Simulation summary

r2SCAN+U run on VSiO(PO₄)₂ (P4/ncc, no. 130) finished: unit cell volume (Z = 4) = 621.9 Å³
r²SCAN run on BaGaAlS4 (P4/nbm) finished: unit cell volume (14 atoms) = 362.8 Å³, volume per atom = 25.91 Å³